Simulation summary

the (111) tetragonal BeCoTa4 surface [P4/mcc] (nonmagnetic calculation) was studied in r2SCAN, where its E_vac − E_F equals 4.2 eV.
the SrSnO3/BaZr0.5Ge0.5O3 interface, strained to GdScO3 (001) was studied in a dielectric-dependent hybrid + spin-orbit coupling, where its valence band step from BaZr0.5Ge0.5O3 to SrSnO3 equals -0.333 eV, its calculated bandgap of SrSnO3 equals 4.499 eV and its calculated bandgap of BaZr0.5Ge0.5O3 equals 6.153 eV.
Within r2SCAN, ZrTi3 [P6/mmm] is found to have an rms Fermi velocity of 2.07 10⁵ m/s, a plasma frequency along the a axis of 1.75 eV, a ħω_p,b of 1.75 eV and a plasma frequency ω_p along c of 2.62 eV.
Within r2SCAN+D3(BJ), ScSF [Pmmn] is found to have a volume of 18 A^3/atom.
Within r2SCAN, orthorhombic InBiBa2S5 [Cmc21] is found to have a G of 21 GPa and a Young's modulus of 55 GPa.
monoclinic InGdO2 [C2/c] was studied in r2SCAN, where its volume equals 17 A^3/atom.
Within r2SCAN+rVV10, orthorhombic CdRb2I2Cl2 [Ama2] is found to have an electron DOS effective mass of 0.47 m₀, an effective conduction band density of states (300 K) of 8.1e+18 cm^-3, a ΔE to next CB of 0.89 eV, a hole effective mass m_h* of 13 m₀, a DOS effective mass m*_DOS (holes) of 12 m₀ and an effective density of states at the valence band edge at room temperature of 1e+21 cm^-3.
Within r2SCAN, Rh5Pt4 [I4/mmm] is found to have a volume of 14 A^3/atom.
Within HSE06, As hopping between interstitial positions in zinc selenide (ZnSe) (zinc-blende, -1 charge state) (remark: In r2SCAN, at the highest saddle, a mostly filled level lies 0.18 eV above the host's conduction edge, so with that method's gap the defect may not hold this charge there; this method missed its lab check) is found to have a barrier to long-range migration in 3D of 0.81 eV.
rhombohedral holmium aluminum borate (HoAl3(BO3)4) [R32] was studied in r2SCAN (remark: signs depend on the cell's orientation), where its SHG tensor component d11 equals 1.77 pm/V.
Within r2SCAN+rVV10, rhombohedral GaAgBa2 [R3m] is found to have a bulk modulus K of 14 GPa.
Within r2SCAN, tetragonal AlZn3Ag4Sr2 [P-4m2] is found to have a bandwidth of hyperbolic dispersion of 0.00 eV and a ⟨ε_2^inter⟩ (800–2500 nm) of 46.
Within r2SCAN, Ba2CaCu2ZnO6 [P4/mmm] is found to have an E_hull of 59 meV per atom, a cohesive energy (E_coh) of 4.70 eV/atom and a crystal density of 5.40 g/cm³.
Within r2SCAN with HSE06 band edges, Hf2Ga on top of O-terminated diamond(001) (remark: this method failed its lab check) is found to have an n-type Schottky barrier height of 2.80 eV and a p-type Schottky barrier height of 2.49 eV.
Within r2SCAN with HSE06 band edges, RhSi on top of ZnSe(001) (remark: this method failed a lab check: a barrier's change between two contacts on one III–V crystal; this method failed a lab check: a barrier's change between two nitrides or other such compounds on Si or Ge) is found to have an n-type Schottky barrier height of 1.20 eV and a p-type Schottky barrier height of 1.09 eV.
Within r2SCAN, perovskite zinc metagermanate [Pnma] is found to have an effective electron mass in the b direction of 0.25 m₀, a m_e*[001] of 0.27 m₀ and an electron effective mass along a of 0.27 m₀.
Sc7Zr2 [P-31m] was studied in r2SCAN, where its CIELAB lightness L* equals 77, its CIELAB a* equals -2, its CIELAB yellow-blue coordinate b* equals 3 and its CIELAB chroma C* equals 3.
Within r2SCAN+rVV10 shifted to the HSE06 gap, triclinic C15H11FO [P-1] is found to have a long-wavelength limit of the optical refractive index n_∞ of 1.88, a high-frequency dielectric constant of 3.53, a refractive index n (λ = 589 nm) of 1.99, an optical anisotropy Δn in the long-wavelength limit of 0.613, an optical birefringence at 589 nm of 0.797 and an Abbe no. of 8.9.
Within r2SCAN with HSE06 band edges, Sr on Ag's site in LaAgOTe [P4/nmm] (in the growth that favours it most) (remark: further charges may be stable) is found to have a formation energy in the +1 charge state with the Fermi level at the valence band maximum of 1.50 eV, a formation energy in the 0 charge state with the Fermi level at the valence band maximum of 3.30 eV, a formation energy in the -1 charge state with the Fermi level at the valence band maximum of 5.00 eV, a formation energy in the -2 charge state with the Fermi level at the valence band maximum of 7.21 eV and a formation energy in the -3 charge state with the Fermi level at the valence band maximum of 9.17 eV.
L12 Ni3Ge [Pm-3m] (-3% biaxial strain parallel to (111)) was studied in LDA, where its min. optical phonon freq. at Γ (imag. as negative) equals 169.6 cm^-1.
Within r2SCAN, tetragonal AlGaAg2Te4 [I-4] is found to have an electron-phonon coupling strength calculated with r2SCAN at a hole concentration of 0.1 per atom of 0.40, a logarithmic average phonon frequency ω_log at 0.1 holes per atom in r2SCAN of 7.5 meV, a r2SCAN superconducting transition temperature from anisotropic theory with 0.1 holes per atom of 0.4 K and a superconducting T_c at 0.1 holes/atom (r2SCAN) of 0.3 K.
Within r2SCAN+rVV10, Bi3Te2Se2 [C2/m] is found to have an average net Bader charge per Bi atom of 0.84 e, an average net Bader charge per Te atom of -0.47 e and an average net Bader charge per Se atom of -0.79 e.
Within r2SCAN, neutral Ni on the As site (Ni_{As}) (site 2 of 2) in orthorhombic Ni4Hf3As4 [Fmm2] (simulation box of 33 atoms) is found to have an average outward breathing displacement of the defect's nearest neighbours of 0.313 Å and a largest displacement of a host atom of 0.560 Å.
Measurements on unstrained ZnTiO3 (R-3) find a band gap of 3.06 eV. LiNbO3-type ZnTiO3 [R3c] (+0.8% uniaxial strain along [1-100]) was studied in PBEsol, where its calculated direct band gap equals 2.893 eV.
Within r2SCAN+rVV10, the Pd4S(001)/CaS(100) interface (remark: this method failed a lab check: work of separation) is found to have a W_sep of 1.43 J m⁻².
Within r2SCAN+rVV10, the (100) monoclinic WBa4N4Cl2 surface [P21/m] (outermost layer a half layer of Ba, subsurface N, from the bulk band edges) is found to have a surface IP of 2.9 eV.
Within HSE06 + spin-orbit coupling, the In0.3125Al0.6875As0.5Sb0.5/Al0.3125Ga0.6875Sb interface, strained to Al0.0625Ga0.9375Sb (001) is found to have a conduction band step from In0.3125Al0.6875As0.5Sb0.5 to Al0.3125Ga0.6875Sb of 0.096 eV, a valence band step from Al0.3125Ga0.6875Sb to In0.3125Al0.6875As0.5Sb0.5 of -0.387 eV, a calculated bandgap of In0.3125Al0.6875As0.5Sb0.5 of 1.271 eV and a calculated bandgap of Al0.3125Ga0.6875Sb of 0.980 eV.
monoclinic FeAs4F18 [P21/c] was studied in r2SCAN+U+rVV10, where its avg. on-site spring constant k of Fe equals 187 N/m, its avg. on-site spring constant k of As equals 634 N/m and its avg. on-site spring constant k of F equals 180 N/m.
triclinic Mo12Zn11CuO48 [P1] was studied in r2SCAN+U, where its average net Bader charge per Cu atom equals 1.32 e, its average net Bader charge per Zn atom equals 1.47 e, its average net Bader charge per Mo atom equals 2.79 e and its average net Bader charge per O atom equals -1.06 e.
Within r2SCAN with HSE06 band edges, a N-for-S substitution (N_{S}) in monoclinic ZnCu2SiSe2S2 [C2] (remark: further charges may be stable) is found to have a (-1/0) CTL above the VBM of 0.59 eV and a (-1/0) CTL below the CBM of 1.47 eV.
rhombohedral Pu2BrF4 [R-3m] was studied in r2SCAN+U, where its main component V_zz of the EFG tensor at Br equals 2.42 ×10²¹ V/m², its quadrupole asymmetry parameter for bromine equals 0.54, its Br NQCC (absolute value) equals 18.1 MHz and its position of the highest-frequency peak in the bromine NQR spectrum equals 9.47 MHz.
Within HSE06, triclinic MnAg2LiCl6 [P1] is found to have a calculated smallest direct gap of 0.96 eV.